Simulation summary

[PBE+D3(BJ)] ordered GaTe0.5Se0.25S0.25 [P3m1, #156]: unit-cell volume (8 atoms) = 212.5 Å³
[HSE06] GaAl3In6P4As6 [Pm, #6]: unit-cell volume = 500.3 Å³, number of formula units Z = 1
[PET-OMAD-S (machine-learned potential)] In3Cu [P2_1/m, #11] (remark: doubtful): unit-cell volume = 168.3 Å³, number of formula units Z = 2, volume per atom = 21.03 Å³
[revTPSS] YS2 [Immm]: unit-cell volume = 269.4 Å³, number of formula units Z = 4
[optPBE-vdW] NiTiGe [P-62m, #189]: unit-cell volume (Z = 3) = 127.2 Å³
[r2SCAN] Mg2AgCs2F7 [I4/mmm, #139]: unit-cell volume (24 atoms) = 374.9 Å³
[r2SCAN] B1 InN: unit-cell volume = 101.0 Å³, number of atoms in the cell = 8, volume per atom = 12.63 Å³
[SevenNet-l3i5 (machine-learned potential)] A-Ce2O3: unit-cell volume = 77.15 Å³, number of formula units Z = 1
[PBEsol+D3] hexagonal La2O2S: unit-cell volume = 95.49 Å³, number of formula units Z = 1, volume per atom = 19.10 Å³
[PBE] YbNaSe2 [R-3m, #166]: unit-cell volume (hexagonal axes, 12 atoms) = 302.3 Å³, volume per atom = 25.19 Å³
[AM05] Al5CoZr [P4/mmm, #123]: unit-cell volume = 110.6 Å³, number of formula units Z = 1
[PBEsol] FeMn2V3 [P4/mmm, #123]: unit-cell volume (Z = 1) = 68.35 Å³
[r²SCAN+rVV10] CuAc2TlSe4 [I-42d, #122]: unit-cell volume (32 atoms) = 897.6 Å³
[rev-vdW-DF2] Cr5Ge3 [I4/mcm, #140]: unit-cell volume (Z = 4) = 403.5 Å³
[HSE06] GaMg2N [R-3m, #166]: unit-cell volume (hexagonal axes, Z = 3) = 189.2 Å³
[r²SCAN+rVV10] SnAlAgS4 [I-4, #82]: unit-cell volume = 329.8 Å³, number of formula units Z = 2, volume per atom = 23.56 Å³